Simulation summary

| Crystal | Space group | Functional | Result |
|---|---|---|---|
| BaAg(SO4)2 | P-1, No. 2 | r²SCAN | electron mass (at 8° from a) 7.9 m_e; electron mass (at 18° from c) 15 m_e |
| Li4FeSbPo2O12 | P1, No. 1 | r²SCAN | electron mass (at 20° from [01−1]) 0.61 m_e; electron mass (at 16° from [1−1−1]) 0.85 m_e; electron mass (at 15° from [111]) 0.90 m_e |